First-principles data

[r2SCAN meta-GGA] BaBe2As2 in I4/mmm, tetragonal: softest optical mode frequency at q = 0 (negative if unstable) = 82.25 cm^-1